DFT results

Within DFT-r2SCAN, MoTiSiGe3 in C2 (-2.25% biaxial strain in the (010) plane) is found to have a d_max from Si to its first coordination shell of 3.333 angstrom and an out-of-plane strain ε⊥ for the (010) orientation of 2.335 %.

BaSr5Si2O10 in Fmm2 (-2.4% biaxial strain in the (001) plane) was studied in DFT-r2SCAN, where its d_max from Si to its first coordination shell equals 1.635 angstrom and its out-of-plane strain ε⊥ for the (001) orientation equals 2.304 %.